Simulation summary

LiMn2FeF8 [P-1] (start: r²SCAN) was studied in spin-polarised G0W0@r²SCAN, where its r²SCAN-based G₀W₀ offset of the lowest unoccupied d level above the conduction band edge equals 0.00 eV.
MnSO4 [I-42m] (start: r²SCAN) was studied in spin-polarised G0W0@r²SCAN, where its r²SCAN-based G₀W₀ offset of the lowest unoccupied d level above the conduction band edge equals 0.28 eV.